Simulation summary

crystal, symmetry, theory, electron-phonon coupling strength calculated with r2SCAN at a hole concentration of 0.1 per atom, r2SCAN ω_ln for hole doping of 0.1 per atom [meV], superconducting T_c from an anisotropic r2SCAN calculation at a hole concentration of 0.1 per atom [K], r2SCAN-calculated critical temperature for superconductivity at a hole doping level of 0.1 per atom [K]
ZnSnSb2, I-42d, r2SCAN, 0.30, 9.8, 0.0, 0.0
tetragonal ordered MgSe0.2S0.8, "I4/mmm, tetragonal", r2SCAN, 0.37, 15.7, 0.4, 0.4